Calculated properties

RuLa₂CaO₆ (P2₁/c); r2SCAN and HSE06; ion-clamped dielectric constant 4.71; ε_ion 16.6; refraction index 2.17; optical birefringence 0.047; normal-incidence reflectance below the band gap 0.136; high-frequency polarizability α_∞ 18.1 Å³ per formula unit
Ga₂SiS (I4̄2d); r²SCAN; ion-clamped dielectric constant 10.2; ε_ion 3.72; refraction index 3.20; optical birefringence 0.125; normal-incidence reflectance below the band gap 0.274; high-frequency polarizability α_∞ 15.5 Å³ per formula unit
BaNi₃V₂O₁₀H₂ (R3̄m); r2SCAN+U and HSE06; ion-clamped dielectric constant 3.81; refraction index 1.95; optical birefringence 0.004; normal-incidence reflectance below the band gap 0.104; high-frequency polarizability α_∞ 24.1 Å³ per formula unit; highest infrared-active longitudinal optical mode frequency 3321 cm⁻¹
RbH₃P₂O₆ (P1̄); r²SCAN; ion-clamped dielectric constant 2.37; ε_ion 5.59; refraction index 1.54; optical birefringence 0.027; normal-incidence reflectance below the band gap 0.045; high-frequency polarizability α_∞ 11.9 Å³ per formula unit
CrSnSbO6 (P42nm); r2SCAN+U and HSE06; ion-clamped dielectric constant 4.20; ε_ion 6.31; refraction index 2.05; optical birefringence 0.129; normal-incidence reflectance below the band gap 0.118; high-frequency polarizability α_∞ 12.5 Å³ per formula unit
MoIn₃O₇ (P2₁); r2SCAN+U and HSE06; ion-clamped dielectric constant 5.05; ε_ion 32.4; refraction index 2.25; optical birefringence 0.102; normal-incidence reflectance below the band gap 0.147; high-frequency polarizability α_∞ 18.3 Å³ per formula unit
RbZn₂BO₃Br₂ (R32); HSE; ion-clamped dielectric constant 2.48; refraction index 1.57; optical birefringence 0.035; normal-incidence reflectance below the band gap 0.050; high-frequency polarizability α_∞ 16.7 Å³ per formula unit
SrBiAlS4 (P21/m); r2SCAN and r2SCAN+rVV10 (remark: has imaginary modes); ion-clamped dielectric constant 6.40; refraction index 2.53; optical birefringence 0.178; normal-incidence reflectance below the band gap 0.188; high-frequency polarizability α_∞ 26.0 Å³ per formula unit; highest infrared-active longitudinal optical mode frequency 516 cm⁻¹
double perovskite IrCaBa₂O₆; PBEsol+U (remark: has imaginary modes); ion-clamped dielectric constant 7.63; refraction index 2.76; optical birefringence 0.000; normal-incidence reflectance below the band gap 0.219; high-frequency polarizability α_∞ 23.6 Å³ per formula unit; highest infrared-active longitudinal optical mode frequency 701 cm⁻¹
ZrCuNaS₃ (Cmcm); r²SCAN; ion-clamped dielectric constant 7.80; ε_ion 33.4; refraction index 2.79; optical birefringence 0.828; normal-incidence reflectance below the band gap 0.223; high-frequency polarizability α_∞ 19.5 Å³ per formula unit
CaNb2O3(PO4)2 (C2/c); HSE; ion-clamped dielectric constant 3.61; refraction index 1.90; optical birefringence 0.074; normal-incidence reflectance below the band gap 0.096; high-frequency polarizability α_∞ 23.4 Å³ per formula unit
CoZnAg₂F₆ (P2₁/c); HSE; ion-clamped dielectric constant 2.68; refraction index 1.64; optical birefringence 0.006; normal-incidence reflectance below the band gap 0.059; high-frequency polarizability α_∞ 10.7 Å³ per formula unit
GaZn₂AgO₄ (I4̄2m); r²SCAN; ion-clamped dielectric constant 4.93; ε_ion 4.99; refraction index 2.22; optical birefringence 0.030; normal-incidence reflectance below the band gap 0.144; high-frequency polarizability α_∞ 13.6 Å³ per formula unit
Zr₂Lu₂O₇ (C2/m); r²SCAN; ion-clamped dielectric constant 3.60; ε_ion 7.37; refraction index 1.90; optical birefringence 0.055; normal-incidence reflectance below the band gap 0.096; high-frequency polarizability α_∞ 19.2 Å³ per formula unit
MnTe₂O₅ (Pbcn); r2SCAN+U and HSE06; ion-clamped dielectric constant 4.11; ε_ion 10.7; refraction index 2.03; optical birefringence 0.064; normal-incidence reflectance below the band gap 0.115; high-frequency polarizability α_∞ 15.1 Å³ per formula unit
Al₆MgO₁₀ (Cm); HSE; ion-clamped dielectric constant 2.92; refraction index 1.71; optical birefringence 0.005; normal-incidence reflectance below the band gap 0.069; high-frequency polarizability α_∞ 14.8 Å³ per formula unit [observed: Al6MgO10 (spinel, Fd-3m): refractive index = 1.7266 (at 589 nm, synthetic)]
Sr₂GeO₄ (strontium orthogermanate) (Pna2₁); r²SCAN; ion-clamped dielectric constant 3.23; ε_ion 9.34; refraction index 1.80; optical birefringence 0.018; normal-incidence reflectance below the band gap 0.081; high-frequency polarizability α_∞ 10.6 Å³ per formula unit
ErNaP₂S₆ (P1̄); r²SCAN; ion-clamped dielectric constant 4.94; ε_ion 4.90; refraction index 2.22; optical birefringence 0.212; normal-incidence reflectance below the band gap 0.144; high-frequency polarizability α_∞ 30.3 Å³ per formula unit
ZnMnSnF6 (P-31c); r2SCAN+U and HSE06; ion-clamped dielectric constant 2.68; ε_ion 27.8; refraction index 1.64; optical birefringence 0.004; normal-incidence reflectance below the band gap 0.058; high-frequency polarizability α_∞ 11.2 Å³ per formula unit
BeS (beryllium sulfide) (P6₃mc); r²SCAN; ion-clamped dielectric constant 4.94; ε_ion 2.12; refraction index 2.22; optical birefringence 0.003; normal-incidence reflectance below the band gap 0.144; high-frequency polarizability α_∞ 3.91 Å³ per formula unit
Al₂Zn₃Se₆ (R3); r²SCAN; ion-clamped dielectric constant 5.79; ε_ion 3.00; refraction index 2.41; optical birefringence 0.029; normal-incidence reflectance below the band gap 0.170; high-frequency polarizability α_∞ 38.7 Å³ per formula unit
MnCs₃Cl₅ (I4/mcm); r2SCAN+U+rVV10 and HSE06; ion-clamped dielectric constant 2.58; ε_ion 3.38; refraction index 1.61; optical birefringence 0.002; normal-incidence reflectance below the band gap 0.054; high-frequency polarizability α_∞ 25.1 Å³ per formula unit
Fe₂TiO₅ (ferric titanate) (C2/c); r2SCAN+U and HSE06; ion-clamped dielectric constant 5.81; ε_ion 41.7; refraction index 2.41; optical birefringence 0.129; normal-incidence reflectance below the band gap 0.171; high-frequency polarizability α_∞ 12.3 Å³ per formula unit [observed: Fe2TiO5 (pseudobrookite, Cmcm): refractive index = 2.39 (at 589 nm)]
SnNa₂Cs₃P₃ (Cmce); r2SCAN and r2SCAN+rVV10; ion-clamped dielectric constant 5.82; ε_ion 4.86; refraction index 2.41; optical birefringence 0.210; normal-incidence reflectance below the band gap 0.171; high-frequency polarizability α_∞ 41.0 Å³ per formula unit